When Mg2AgAu3Zn10 [Cm] is calculated with DFT (r2SCAN), the unit-cell volume is 510.9 Å³ and the number of formula units Z is 2.